1. CdGaHgNaPo4 (space group I-4): HSE06 with spin-orbit coupling energy gap Eg from HSE06 with spin-orbit interaction 0.07 eV, signed inversion gap at the HSE06 level (positive if normal, negative if inverted) -0.56 eV, topologically nontrivial band gap calculated with HSE06 0.07 eV
2. DyNbO4 (space group I4_1/a), point defect F_O: r2SCAN with HSE06 band edges unpaired-electron count n_unp at a net charge of +1 0.00, unpaired-electron count n_unp at a net charge of 0 1